Computed values

Compound & Space group & Theory & Result \\
\hline
HfZr$_3$Sn$_2$N$_2$ & P3m1 & DFT-r2SCAN & interband contribution to ε$_2$ at 0.5 eV 41; interband contribution to ε$_2$ at 0.75 eV 42; interband contribution to ε$_2$ at 1 eV 41; interband contribution to ε$_2$ at 1.25 eV 21; interband contribution to ε$_2$ at 1.5 eV 17; interband contribution to ε$_2$ at 2 eV 19 \\
YCdZn & P$\bar{6}$2m & DFT-r2SCAN & interband contribution to ε$_2$ at 3 eV 8.8; interband contribution to ε$_2$ at 5 eV 6.4 \\
Chevrel-phase DyMo$_6$S$_8$ & - & DFT-r2SCAN & interband contribution to ε$_2$ at 3 eV 14; interband contribution to ε$_2$ at 5 eV 12 \\
Nb$_4$C$_3$S & P6$_3$/mmc & DFT-r2SCAN & interband contribution to ε$_2$ at 0.5 eV 42; interband contribution to ε$_2$ at 0.75 eV 44; interband contribution to ε$_2$ at 1 eV 36; interband contribution to ε$_2$ at 1.25 eV 44; interband contribution to ε$_2$ at 1.5 eV 40; interband contribution to ε$_2$ at 2 eV 28 \\